According to r²SCAN, Ba8IrPt2In in P2/m has a resistivity times mean free path along worst axis of 76.8 ×10⁻¹⁶ Ω m² and a spin polarisation of current of -6 %.

At the HSE06 level, Si substituting for Sb in Al5NAs3Sb in P1 (1 in 4) (remark: doubtful) shows a net spin moment of the cell of 0.000 μB and a largest spin moment on one atom of 0.000 μB.